Simulation summary

Crystal; Symmetry; Method; Upper edge divided by lower edge of the lowest-frequency gap in the r2SCAN phonon spectrum (set to 1 without a gap); Zero-point energy (r2SCAN) [meV/atom]; r²SCAN-calculated S_vib at 298 K [J/(mol K)]
Bi2 Ge2 Po1 Te4; No. 160; r2SCAN+D4, harmonic; 1; 15.6; 450.0